{"formula": "monoclinic Ta2VSe2S4", "sg": "Cm, no. 8", "case": "neutral vanadium vacancy (Vac_{V})", "xc": "r2SCAN+rVV10", "M_tot(with vacancy) − M_tot(pristine) [Bohr magnetons]": 1}
{"formula": "rock-salt CdTe", "sg": "Fm-3m, no. 225", "case": "neutral Te vacancy (VTe)", "xc": "r2SCAN+rVV10", "M_tot(with vacancy) − M_tot(pristine) [Bohr magnetons]": 0.00}
{"formula": "orthorhombic KY2CuTeSe3", "sg": "Cmcm, no. 63", "case": "neutral Te vacancy (VTe)", "xc": "r2SCAN+rVV10", "M_tot(with vacancy) − M_tot(pristine) [Bohr magnetons]": 0.00}
{"formula": "rhombohedral thallium barium niobium oxide (TlBa2NbO6)", "sg": "R-3, no. 148", "case": "neutral O vacancy (VO)", "xc": "HSE06", "M_tot(with vacancy) − M_tot(pristine) [Bohr magnetons]": 0.00}